First-principles data

| Compound | Space group | Functional | Remark | Result |
|---|---|---|---|---|
| K3AlH6 | P21/c | DFT (r2SCAN) | - | volume of the unit cell (Z = 2) 303.2 Å³ |
| Ga2SeS2 | R3m | r2SCAN+rVV10 | - | unit cell volume (hexagonal axes) 317.7 Å³; number of formula units Z 3 |
| ReB2-type OsB2 | - | DFT (r2SCAN) | - | volume of the conventional unit cell 54.18 Å³; number of formula units Z 2 |
| MgZnHf2O6 | R3 | DFT (PBEsol) | - | unit-cell volume (hexagonal axes) 339.8 Å³; number of formula units Z 3 |
| Nb7Cr | Cmmm | DFT (r2SCAN) | - | unit cell volume 275.2 Å³; number of atoms in the cell 16; volume per atom 17.20 Å³ |
| GaPbIO6 | P312 | r2SCAN+rVV10 | - | unit cell volume 123.5 Å³; number of atoms in the cell 9 |
| Ta3NbRu2 | P-1 | DFT (r2SCAN) | - | cell volume V 198.1 Å³; number of formula units Z 2 |
| Co3Ga2Al2 | R-3m | DFT (PBEsol) | - | conventional cell volume (hexagonal axes, Z = 3) 265.3 Å³ |
| MgIn2SiO6 | P-6m2 | MACE-MPA-0 (machine-learned potential) | - | unit cell volume 118.4 Å³; number of atoms in the cell 10 |
| Sr2BeSi2O7 | P-421m | DFT (r2SCAN) | - | cell volume (Z = 2) 300.2 Å³ |
| defect chalcopyrite HgGa2S4 | - | BLYP | - | cell volume (Z = 2) 356.3 Å³; volume per atom 25.45 Å³ |
| MgZrZn | P4/nmm | rev-vdW-DF2 | - | volume of the conventional unit cell 118.4 Å³; number of formula units Z 2 |
| KTlPdClBr3 | Pm | SCAN+rVV10 | - | unit cell volume (Z = 1) 222.7 Å³ |
| RbLiCdSe2 | I-4m2 | DFT (r2SCAN) | - | unit-cell volume (10 atoms) 271.2 Å³ |
| Al2B4P5N | Cm | DFT (PBE) | - | unit-cell volume 310.9 Å³; number of atoms in the cell 24; volume per atom 12.95 Å³ |
| Pb3ZrTi2O9 | Cmm2 | r2SCAN+rVV10 | doubtful: it relaxed to a cell whose proportions differ from the given one's by over 8% | unit cell volume (Z = 2) 398.2 Å³; volume per atom 13.27 Å³ |